PBEsol run on MgZn3Se3Te (R3m) finished: unit cell volume (hexagonal axes) = 594.1 Å³, number of atoms in the cell = 24, volume per atom = 24.76 Å³
r²SCAN run on Cd5SSe4 (Immm) finished: unit cell volume (20 atoms) = 449.9 Å³